Computed values

According to MS1, orthorhombic PbSnTeS [Pmmm] has a conventional cell volume of 235.7 Å³, a number of formula units Z of 2 and a volume per atom of 29.46 Å³.